DFT results

1. Ra3TiTa2O9 (P-1): r2SCAN+U electric field gradient Vzz at Ti 4.73 ×10²¹ V/m², Ti quadrupolar asymmetry parameter ηQ 0.66, magnitude of e²qQ/h at the Ti site 28.3 MHz, highest Ti NQR frequency 5.78 MHz, electric field gradient Vzz at Ta 2.68 ×10²¹ V/m², Ta quadrupolar asymmetry parameter ηQ 0.45
2. orthorhombic LaRaLiS₃ (Pnma, No. 62): r2SCAN+rVV10 electric field gradient Vzz at Li -0.051 ×10²¹ V/m², Li quadrupolar asymmetry parameter ηQ 0.38, magnitude of e²qQ/h at the Li site 0.049 MHz, highest Li NQR frequency 0.025 MHz, electric field gradient Vzz at Ra -4.02 ×10²¹ V/m², Ra quadrupolar asymmetry parameter ηQ 0.91
3. orthorhombic PtCo₂CaSi₂ (Imma, No. 74): r²SCAN electric field gradient Vzz at Ca 2.02 ×10²¹ V/m², Ca quadrupolar asymmetry parameter ηQ 0.26, magnitude of e²qQ/h at the Ca site 1.99 MHz, highest Ca NQR frequency 0.423 MHz, electric field gradient Vzz at Co 3.84 ×10²¹ V/m², Co quadrupolar asymmetry parameter ηQ 0.23
4. trigonal BiPoI (P3m1, No. 156): r2SCAN+rVV10 electric field gradient Vzz at Bi 5.42 ×10²¹ V/m², Bi quadrupolar asymmetry parameter ηQ 0.00, magnitude of e²qQ/h at the Bi site 55.3 MHz, highest Bi NQR frequency 9.21 MHz, electric field gradient Vzz at Po -0.81 ×10²¹ V/m², Po quadrupolar asymmetry parameter ηQ 0.00